crystal & space group & theory & result \\
\hline
Ca3Sr3As4P2 & P-62m & DFT (PBEsol) & unit cell volume (Z = 1) 323.2 Å³; volume per atom 26.94 Å³ \\
Ca2SSe & P-4m2 & DFT-LDA & unit cell volume 124.7 Å³; number of atoms in the cell 4 \\
InCu3 & Pmmn & HSE06 hybrid DFT & unit cell volume (Z = 2) 114.5 Å³; volume per atom 14.31 Å³ \\
HfSr2GeO6 & P63/mmc & r2SCAN+rVV10 & unit cell volume 510.8 Å³; number of formula units Z 4 \\
InK3Cl6 & Fm-3m & r2SCAN meta-GGA & unit cell volume (Z = 4) 1273 Å³ \\
BeTiGe & P63/mmc & r2SCAN meta-GGA & unit cell volume 79.74 Å³; number of atoms in the cell 6; volume per atom 13.29 Å³ \\
GaSc3N & P63/mmc & HSE06 hybrid DFT & unit cell volume (10 atoms) 172.7 Å³; volume per atom 17.27 Å³ \\
Zn2MgS3 & I-4m2 & DFT (PBEsol) & unit cell volume 243.6 Å³; number of formula units Z 2; volume per atom 20.30 Å³ \\
CoTi2As & P21/m & r2SCAN meta-GGA & unit cell volume (8 atoms) 118.2 Å³ \\
In2CuLiSe2S2 & C2 & DFT (PBEsol) & unit cell volume (Z = 2) 370.5 Å³ \\
TiHfSr2O6 & Amm2 & DFT (PBEsol) & unit cell volume 259.8 Å³; number of formula units Z 2; volume per atom 12.99 Å³ \\
Ti2NbCu & Fm-3m & OFR2 & unit cell volume (16 atoms) 245.2 Å³ \\